First-principles data

r2SCAN+rVV10 predicts that trigonal Pt₃Rh₄S₂Se₁₁ (No. 143) has a volume of the conventional unit cell of 788.0 Å³, a number of atoms in the cell of 40 and a volume per atom of 19.70 Å³.

DFT-PBEsol predicts that trigonal Hg₄S₃Se (No. 156) has a volume of the conventional unit cell of 211.0 Å³, a number of formula units Z of 1 and a volume per atom of 26.37 Å³.

DFT-r2SCAN gives tetragonal intermetallic Ti₂AgCu (No. 99) a volume of the unit cell of 61.88 Å³ and a number of formula units Z of 1.

DFT-r2SCAN predicts that orthorhombic intermetallic BaTa₃Zn₅ (No. 64) has a unit cell volume (Z = 16) of 2807 Å³ and a volume per atom of 19.49 Å³.

PET-OMat-S (machine-learned potential) predicts that trigonal intermetallic Ag₂PdSn (No. 156) has a unit cell volume (4 atoms) of 76.86 Å³.

DFT-r2SCAN predicts that monoclinic lanthanum magnesium palladium oxide (La₂MgPdO₆) (No. 14) has a unit cell volume (Z = 2) of 247.0 Å³.

DFT-r2SCAN gives rhombohedral intermetallic Mn₄Co₈Ga₃Al (No. 166) a unit-cell volume (hexagonal axes) of 558.7 Å³ and a number of formula units Z of 3.

DFT-r2SCAN predicts that monoclinic calcium chromium neptunium oxide (CaCrNpO₆) (No. 15) has a unit cell volume of 478.4 Å³ and a number of atoms in the cell of 36.